compound & symmetry & method & result \\
\hline
ZrPt$_2$ intermetallic & No. 71 & SevenNet-0 (machine-learned potential) & unit cell volume (Z = 2) 106.0 Å³ \\
Li$_2$C$_2$O$_4$ & No. 14 & r²SCAN+rVV10 & unit cell volume (Z = 2) 145.6 Å³ \\
D023 ZrAl$_3$ & - & PBE & unit cell volume (Z = 4) 279.0 Å³ \\
tungsten germanide (WGe$_2$) & No. 139 & SevenNet-l3i5 (machine-learned potential) & unit cell volume 92.69 Å³; number of atoms in the cell 6; volume per atom 15.45 Å³ \\
GeBiSbSe$_4$ & No. 119 & PET-OMAD-S (machine-learned potential) & unit cell volume (14 atoms) 366.1 Å³ \\
B1 CsCl & - & PBEsol & unit cell volume (Z = 4) 326.8 Å³; volume per atom 40.85 Å³ \\
Ta3Ru3Ga2 & R3m & HSE06 & unit cell volume (hexagonal axes, 24 atoms) 363.9 Å³; volume per atom 15.16 Å³ \\
K2CrO3 & C2/c & r²SCAN+U & unit cell volume 367.9 Å³; number of atoms in the cell 24; volume per atom 15.33 Å³ \\
La2Al2SeS3 & Pm & PET-OMat-S (machine-learned potential) & unit cell volume 179.3 Å³; number of atoms in the cell 8 \\
nickel gold silicide (Ni$_2$AuSi) & No. 123 & SCAN & unit cell volume 48.43 Å³; number of formula units Z 1 \\
NbZn$_2$Ag intermetallic & No. 123 & WC & unit cell volume 61.69 Å³; number of atoms in the cell 4 \\
Li$_2$Ca$_4$Si$_2$O$_9$ & No. 121 & r2SCAN & unit cell volume (Z = 2) 408.3 Å³; volume per atom 12.01 Å³ \\
copper zirconium oxide (Cu$_3$ZrO$_5$) & No. 194 & r2SCAN & unit cell volume (18 atoms) 228.6 Å³ \\
maricite-type AgMnVO$_4$ & - & r²SCAN+U & unit cell volume (28 atoms) 350.6 Å³ \\
zirconium niobium carbide (ZrNb$_2$C$_3$) & No. 71 & r2SCAN & unit cell volume (12 atoms) 141.5 Å³ \\
hafnium rhodium silicide (HfRhSi) & No. 62 & PBEsol & unit cell volume (12 atoms) 184.8 Å³; volume per atom 15.40 Å³ \\
Pb$_5$GeTe$_6$ & No. 12 & LDA & unit cell volume (Z = 2) 761.4 Å³; volume per atom 31.72 Å³ \\
Hf2N & P-3m1 & r2SCAN & unit cell volume (Z = 1) 46.50 Å³; volume per atom 15.50 Å³ \\
yttrium ruthenium boride (YRuB$_2$) & No. 62 & r2SCAN & unit cell volume (Z = 4) 198.9 Å³; volume per atom 12.43 Å³ \\
Ga$_3$Al$_2$P$_2$Bi$_3$ & No. 160 & PET-MAD-S 1.6 (machine-learned potential) & unit cell volume (hexagonal axes) 814.6 Å³; number of atoms in the cell 30 \\
Zn2AsBr & P3m1, no. 156 & LDA & unit cell volume 289.7 Å³; number of formula units Z 3 \\
rock-salt YbSe & - & r2SCAN & unit cell volume (Z = 4) 198.7 Å³; volume per atom 24.84 Å³ \\
Co$_2$NiAl$_3$ intermetallic & No. 156 & EAM (force field) & unit cell volume 82.56 Å³; number of formula units Z 1 \\
L12 Cu3Al & Pm-3m & LDA & unit cell volume 46.57 Å³; number of atoms in the cell 4 \\